Crystal	Symmetry	Functional	Result
Sc2Se3	P3m1	r²SCAN	unit cell volume (20 atoms) 495.6 Å³; volume per atom 24.78 Å³
hafnium zirconium selenide HfZrSe<sub>10</sub>	Amm2, no. 38	r2SCAN+D3(BJ)	unit cell volume 626.4 Å³; number of formula units Z 2; volume per atom 26.10 Å³
ThPbSb	P4/nmm	r2SCAN+rVV10	cell volume V (Z = 2) 180.7 Å³
molybdenum aluminum silicide MoAlSi	P3<sub>2</sub>12, no. 153	GGA-PBEsol	unit-cell volume 126.7 Å³; number of formula units Z 3
TaMo<sub>2</sub>SiC<sub>4</sub>	P3m1, no. 156	LAK	cell volume V (Z = 1) 100.7 Å³
C15 LaAl<sub>2</sub>	-	vdW-DF-cx	unit cell volume 530.9 Å³; number of formula units Z 8; volume per atom 22.12 Å³
barium calcium titanium oxide BaCaTi<sub>2</sub>O<sub>6</sub>	Cmcm, no. 63	GGA-PBE	volume of the conventional unit cell 493.7 Å³; number of formula units Z 4
MgGePAs	R3m	PET-MAD-S 1.6 (machine-learned potential)	unit cell volume (hexagonal axes, Z = 3) 286.4 Å³